{"formula": "amorphous Y0.7Mg0.3O1.35 deposited on GaN", "xc": "r2SCAN", "remark": "a learned potential made the glass", "gate dielectric density [g/cm3]": 4.523, "gate dielectric optical permittivity ε_opt": 3.577}
{"formula": "Mg3WO6", "sg": "P21/c", "case": "electron transport", "xc": "r²SCAN+SOC", "thermoelectric power at 900 K and a carrier density of 1e+18 cm⁻³ [μV/K]": -786, "thermoelectric power at 900 K and a carrier density of 1e+19 cm⁻³ [μV/K]": -588, "thermoelectric power at 900 K and a carrier density of 1e+20 cm⁻³ [μV/K]": -390, "thermoelectric power at 900 K and a carrier density of 1e+21 cm⁻³ [μV/K]": -195}
{"formula": "WOCl4", "sg": "I4", "xc": "revPBE+D3", "remark": "D3 may have made this false", "ω_max(Γ) with LO-TO splitting [cm-1]": 892}
{"formula": "Cd2GeP4", "sg": "Pnma", "xc": "r2SCAN", "shear modulus [GPa]": 28.3, "Young modulus [GPa]": 73.7, "lateral contraction ratio ν": 0.30, "calculated density [g/cm3]": 4.56, "hydrostatic bulk modulus [GPa]": 60.8, "universal anisotropy index A^U": 0.36}
{"formula": "KEuP4O12", "sg": "P21", "xc": "r2SCAN", "total magnetic moment per atom [μB/atom]": 0.33}
{"formula": "Y3AuGa12", "sg": "P4/mmm", "xc": "r2SCAN", "Y 4d partial density of states at the Fermi level per eV per Y atom": 0.43, "Au 5d partial density of states at the Fermi level per eV per Au atom": 0.10, "Ga 4s partial density of states at the Fermi level per eV per Ga atom": 0.078, "Ga 4p partial density of states at the Fermi level per eV per Ga atom": 0.23}
{"formula": "Ge5Te6", "sg": "C2/m", "xc": "r²SCAN+rVV10", "bulk-to-shear modulus ratio": 2.39, "longitudinal wave velocity [km s⁻¹]": 3.28, "shear-wave speed c_s [km s⁻¹]": 1.70, "mean acoustic wave velocity [km s⁻¹]": 1.90, "T_Debye [K]": 189, "minimum phonon thermal conductivity [W/m-K]": 0.41}
{"formula": "LaPt3Au9", "sg": "C2/m", "xc": "r2SCAN", "plasma energy [eV]": 4.02, "RMS Fermi velocity [×10⁵ m/s]": 6.61, "resistivity–mean free path product (ρλ) [×10⁻¹⁶ Ω m²]": 21.4, "lowest plasma frequency ω_p [eV]": 3.33, "largest principal plasma frequency [eV]": 4.45, "ρλ along the most favorable axis [×10⁻¹⁶ Ω m²]": 18.0}
{"formula": "Zr3ON", "sg": "R-3", "xc": "r2SCAN", "mean Bader charge on zirconium atoms [e]": 1.13, "mean Bader charge on oxygen atoms [e]": -1.49, "mean Bader charge on nitrogen atoms [e]": -1.91}
{"formula": "NiNbO4", "sg": "C2/m", "xc": "r²SCAN+U", "calculated density [g/cm3]": 4.90}
{"formula": "P", "sg": "Amm2", "lab value": "P (black, Cmce): bulk modulus = 30.4 GPa (298 K, isothermal)", "xc": "r²SCAN+rVV10", "incompressibility [GPa]": 25}
{"formula": "HgPtF6", "sg": "R-3", "xc": "r2SCAN", "lowest photon energy hν with α ≥ 10 μm⁻¹ [eV]": 2.894, "reflectance at 589 nm [%]": 10.97, "refractive index n (λ = 589 nm)": 1.991, "k at 589 nm": 0.000, "refractive index n (λ = 193 nm)": 1.901, "k at 193 nm": 1.115}
{"formula": "VP2O7", "sg": "C2/c", "xc": "r²SCAN+U", "principal EFG component V_zz at the V site [×10²¹ V/m²]": 6.57, "quadrupole asymmetry parameter for vanadium": 0.08, "magnitude of e²qQ/h at the V site [MHz]": 8.26, "V NQR frequency ν_NQR (highest line) [MHz]": 1.77, "principal EFG component V_zz at the P site [×10²¹ V/m²]": -5.80, "quadrupole asymmetry parameter for phosphorus": 0.82}
{"formula": "GaAl3P2As2", "sg": "P-4m2", "case": "Al-site Sn (next to 4 As), 1 in 12", "xc": "r2SCAN", "lattice parameter a [Å]": 3.963, "c-axis lattice parameter [Å]": 11.17, "⟨d_NN⟩ (dopant site, 4-fold coordination) [Å]": 2.632, "lattice volume change on a per-atom basis [%]": 1.520}
{"formula": "ScRhTe", "sg": "F-43m", "xc": "r2SCAN", "mean atomic volume [Å^3/atom]": 20.6}
{"formula": "amorphous Ge0.9La0.1O1.42N0.35 deposited on GaN", "xc": "r²SCAN with hybrid band edges", "remark": "a learned potential made the glass; this method failed a lab check: barrier for electrons", "conduction band discontinuity (insulator relative to the semiconductor) [eV]": 0.858}
{"formula": "Mn(SO4)2", "sg": "C2/m", "xc": "r²SCAN+U+rVV10", "average spin moment per Mn atom including induced moments [μB]": 3}
{"formula": "MgGa2SnN4 (210) surface", "sg": "Pc", "xc": "DD-RSH-CAM, as a correction to r²SCAN+rVV10", "E_vac − E_VBM (DD-RSH-CAM) [eV]": 6.39, "surface EA (DD-RSH-CAM) [eV]": 3.38}
{"formula": "NaCeSnCl6", "sg": "P-31c", "xc": "r²SCAN+U shifted to the HSE06 gap", "energy at which direct absorption first reaches 1 per micrometre [eV]": 5.34, "calculated absorption onset energy minus bandgap [eV]": 1.15, "energy at which direct absorption first reaches 10 per micrometre [eV]": 6.07, "linear absorption coefficient (direct transitions, 589 nm) [per μm]": 0.00, "η_max of an ideal 0.5 μm thick solar cell (direct transitions only) [%]": 0.0}
{"formula": "TiIrMgAl", "sg": "F-43m", "xc": "r²SCAN+D3(BJ)-ATM", "formation energy per atom [eV per atom]": -0.74}
{"formula": "amorphous 37.5Al2O3–52.9SiO2–9.6B2O3 (mol%)", "xc": "r²SCAN+rVV10", "remark": "a learned potential made the glass", "mass density (ρ) [g/cm3]": 2.620, "Young modulus [GPa]": 90.412, "mean cation coordination number": 4.067, "mean bond distance [Å]": 1.697, "formation energy [eV per atom]": -2.991}
{"formula": "KHgICl2", "sg": "P21/m", "xc": "r²SCAN+rVV10", "mean Bader charge on potassium atoms [e]": 0.86, "mean Bader charge on mercury atoms [e]": 0.70, "mean Bader charge on iodine atoms [e]": -0.34, "mean Bader charge on chlorine atoms [e]": -0.61}
{"formula": "Li4CuNCl2 (100) surface", "sg": "Immm", "case": "7.2 Å film", "xc": "HSE06", "surface electron affinity (EA) [eV]": 2.36}
{"formula": "Sc4Ag2ZnIn", "sg": "R-3m", "xc": "r2SCAN", "incompressibility [GPa]": 83}